DFT results

## HfVRu2 (Fm-3m)
r²SCAN results
unscreened Drude ħω_p: 3.42 eV
lowest-energy plasmon: 10.64 eV
solar absorptance of an opaque sample: 41 %
light transmittance τv of a 10 nm layer: 12 %
interband ε2 averaged over 800–2500 nm: 37

## Sc2Pd2Bi (P4/mbm)
r²SCAN results
unscreened Drude ħω_p: 4.57 eV
lowest unscreened intraband plasma energy over electric-field directions: 3.10 eV
lowest-energy plasmon: 12.17 eV
plasmonic quality factor −ε1/ε2 at 633 nm: 0.04
solar absorptance of an opaque sample: 39 %
light transmittance τv of a 10 nm layer: 21 %